Computed values

PBEsol+DMFT predicts that SnCo2SeS2 (space group C2/m) has an electronic specific heat coefficient C_el/T of 6.288 mJ/(mol K²).